Calculations on LuZr2Pt3Sn2Bi in Imm2 with r²SCAN yield a volume of the unit cell (Z = 2) of 403.7 Å³.
Calculations on La3Pd4Sn7 in #12 with r²SCAN yield a volume of the unit cell of 663.3 Å³ and a number of atoms in the cell of 28.
With r²SCAN, we obtain for B2NP in #115 a volume of the unit cell of 68.84 Å³ and a number of atoms in the cell of 8.
Calculations on K4NaAlO4 in I-4 with r²SCAN yield a volume of the unit cell (20 atoms) of 346.8 Å³ and a volume per atom of 17.34 Å³.